[vdW-DF-cx] GeAs (germanium monoarsenide) (P-6m2): magnetic moment = 0.00 μB per formula unit
[DFT (r2SCAN)] Mg3 Nb6 O11 (P-3m1): magnetic moment = 0.00 μB per formula unit
[DFT (LDA)] Fe3 Ga4 Mn4 Ni4 Ru1 (P-43m) (remark: another spin order may be lower): magnetic moment = 15.84 μB per formula unit
[DFT (r2SCAN)] Co1 Pd1 (C2/m) (remark: another spin order may be lower): magnetic moment = 2.35 μB per formula unit
[r²SCAN+rVV10] PtC (platinum monocarbide) (P312) (remark: the magnetic order is undecided): magnetic moment = 0.33 μB per formula unit
[DFT (r2SCAN)] Cl2 I1 La2 N1 (Ima2): magnetic moment = 0.00 μB per formula unit
[DFT (r2SCAN)] Mo2 Na5 O10 Sc3 (C2/m): magnetic moment = 0.00 μB per formula unit
[DFT (r2SCAN)] K1 S2 Tb1 (R-3m) (remark: 4f moments left out): magnetic moment = 0.00 μB per formula unit
[hybrid DFT (HSE06)] Co1 Mn1 O3 (R3) (remark: doubtful: the result may owe much to the strain of another method's geometry; another spin order may be lower): magnetic moment = 2.0 μB per formula unit
[DFT (r2SCAN)] AlTi4N3 MAX phase: magnetic moment = 0.00 μB per formula unit
[r²SCAN+rVV10] Sc2OsCd (Pm-3m): magnetic moment = 0.00 μB per formula unit
[r²SCAN+rVV10] As4 Cs6 V1 (P6_3mc): magnetic moment = 0.00 μB per formula unit
[PBE+U] Ag2 Ni3 O8 Sb1 (R-3m) (remark: another spin order may be lower): magnetic moment = 3.00 μB per formula unit
[PBEsol+SOC] Ge1 I6 Mn2 (P-31m) (remark: other calculations of this phase find no net moment): magnetic moment = 9.99 μB per formula unit
[r²SCAN+rVV10] Li2PtS3 (C2/m): magnetic moment = 0.00 μB per formula unit
[DFT (r2SCAN)] Au1 Cd2 K1 (Cmcm): magnetic moment = 0.00 μB per formula unit
[r²SCAN+rVV10] Cl2 H6 Li3 O6 Sb1 (P6_3mc): magnetic moment = 0.00 μB per formula unit
[r²SCAN+rVV10] Al5 Ca3 Sr4 (P6_3/mmc): magnetic moment = 0.00 μB per formula unit
[DFT (r2SCAN)] CsAgF4 (caesium tetrafluoroargentate(III)) (P-62m): magnetic moment = 0.00 μB per formula unit
[DFT (r2SCAN)] Mo1 O6 Y1 Zn2 (Pca2_1) (remark: the magnetic order is undecided): magnetic moment = 1.0 μB per formula unit
[TASK] Cu4 Mg1 Mn1 S8 Si2 (Pm) (remark: another spin order may be lower): magnetic moment = 5.00 μB per formula unit
[DFT (LDA)] Fe3 Mn1 Ni4 (I4/mmm): magnetic moment = 10.66 μB per formula unit
[DFT (r2SCAN)] Ag1 Ga1 Mg2 S4 (I-42m): magnetic moment = 0.00 μB per formula unit
[r²SCAN+rVV10] Hg1 S1 Te1 Zn1 (R3m): magnetic moment = 0.00 μB per formula unit
[DFT (r2SCAN)] P1 S6 Tl3 (P1): magnetic moment = 0.00 μB per formula unit
[DFT (r2SCAN)] B4 Si2 Ta2 Ti1 (Immm): magnetic moment = 0.00 μB per formula unit
[rev-vdW-DF2] 2H-tantalum(IV) telluride (remark: the magnetic order is undecided): magnetic moment = 0.2 μB per formula unit
[hybrid DFT (HSE06)] K2BaMgSb2 (Pmc21): magnetic moment = 0.00 μB per formula unit
[r²SCAN+SOC] VSe2 (vanadium(IV) selenide) (P-6m2) (remark: other calculations of this phase find no net moment): magnetic moment = 1.00 μB per formula unit
[DFT (r2SCAN)] AlHf4N3 (P63/mmc): magnetic moment = 0.00 μB per formula unit
[DFT (r2SCAN)] Rh2 Sc3 Y2 (C2/c): magnetic moment = 0.00 μB per formula unit
[r²SCAN+rVV10] tetragonal lead(II) titanate (P4mm): magnetic moment = 0.00 μB per formula unit